First-principles data

According to r2SCAN+rVV10, C6H14O9 (space group C2/c) has a bulk modulus B0 of 20 GPa.
At the r²SCAN level, SrAg3S3 (space group R-3) shows an Ag 4d orbital occupancy per atom of 9.8, an occupied Ag 4d band center relative to the Fermi level of -3.42 eV, a S 3p orbital occupancy per atom of 5.1 and an occupied S 3p band center relative to the Fermi level of -2.50 eV.
According to r²SCAN, Rh2ZnGa (space group Fm-3m) has a CIELAB lightness L* of 76, an a* value of -2, a CIE 1976 b* coordinate of 0.00 and a CIE 1976 a,b chroma of 2.
According to r2SCAN+U, NaCr3O8 (space group C2/m) has a net magnetic moment μ of 0.00 μB per atom.
At the r²SCAN level, KAgGaF6 (space group C2) shows a Ga 4p orbital occupancy per atom of 0.5, a Ga 4p-band center vs. VBM (occupied states) of -4.20 eV, a F 2p orbital occupancy per atom of 5.6 and a F 2p-band center vs. VBM (occupied states) of -2.94 eV.
At the r²SCAN level, La2Ir2Au (space group Immm) shows a Bader volume averaged over La sites of 20.8 Å³, a Bader volume averaged over Ir sites of 23.8 Å³ and a Bader volume averaged over Au sites of 24.0 Å³.
At the r²SCAN level, the Tb5AgTl4(215) surface (space group P4/mmm) shows a vacuum work function of 3.32 eV.
At the LDA level, LiZrIrSi (space group F-43m) shows a volume of 14.2 Å3/atom.
According to r2SCAN+rVV10, C6H18Cl2N2O4 (space group P1) has an energy above the hull (EAH) of 107 meV per atom, a crystal binding energy relative to isolated atoms of 4.08 eV per atom and a volumetric mass density of 1.49 g cm⁻³.
According to PET-MAD-S 1.6+D3(BJ) (machine-learned potential), Cs2Ag2ZrSe4 (space group C2) has a volume of 31.1 Å3/atom.
According to r²SCAN, NiRh2Ir2 (space group Immm) has a net magnetic moment μ of 0.08 μB per atom.
At the r²SCAN level, Sr2Rh3Sb2 (space group C2/m) shows a DOS at EF with SOC of 0.55 per eV per atom.
At the r2SCAN+rVV10 level, LiNpCl6 (space group C2/m) shows an average electron effective mass of 16.00 m₀.
According to r²SCAN, the Zr5ZnSb3(10-11) surface (space group P63/mcm) (top layer half a layer of Zn, then Zr) has an outward shift δz of outer Zn atoms with respect to mid-slab of 0.02 Å.
According to r²SCAN, SrAu4Cd2 (space group I4/mmm) has a DOS at EF of 0.23 per eV per atom.
At the r²SCAN level, Er2Be2GeO7 (space group P-421m) shows an ε∞ of 3.52, an ionic part of the relative permittivity of 8.93, an optical refractive index of 1.88, a n_max − n_min of 0.040, a below-bandgap Fresnel reflectance of 0.093 and an electronic polarisability of 13.9 Å³ per formula unit.
At the r2SCAN+rVV10 level, NaScTe4 (space group P4/nbm) shows a Bader volume averaged over Na sites of 10.1 Å³, a Bader volume averaged over Sc sites of 12.1 Å³ and a Bader volume averaged over Te sites of 37.5 Å³.
According to r2SCAN+rVV10 with HSE06 band edges, pyrochlore Bi2Ir2O7(111) on trigonal HfS2(0001) (remark: this method failed a lab check: a barrier's change between two metals on one substrate) has a Schottky barrier to the conduction band of 0.233 eV and a Schottky barrier to the valence band of 1.61 eV.
At the r²SCAN level, Pt3Ag (space group P4/mmm) shows a heat of formation of 0.01 eV per atom.
At the r²SCAN level, the Mössbauer hyperfine parameters of 193Ir in AgIrF5 (space group C2/c) shows a δ(Ir) relative to metallic Ir of -1.95 mm/s.
According to r2SCAN+rVV10, AuInSe2 (space group C2) has a Se 4p-band center vs. VBM (occupied states) of -2.46 eV.
According to r2SCAN+rVV10, NpCl4 (space group I41/amd) has a shortest Np–Cl bond length of 2.64 Å.
According to HSE06 + spin-orbit coupling, electron carriers in YBiO3 (space group Pnma) has an absolute Seebeck coefficient S(T = 300 K) at doping level N = 1e+18 cm⁻³ of -666 μV/K, an absolute Seebeck coefficient S(T = 300 K) at doping level N = 1e+19 cm⁻³ of -469 μV/K, an absolute Seebeck coefficient S(T = 300 K) at doping level N = 1e+20 cm⁻³ of -276 μV/K and an absolute Seebeck coefficient S(T = 300 K) at doping level N = 1e+21 cm⁻³ of -103 μV/K.
According to r²SCAN, the SrRhTeO6(0001) surface (space group P-31c) (top layer half a layer of Sr, then 3 O) has a local magnetic moment of the topmost Rh atoms of 0.49 μ_B.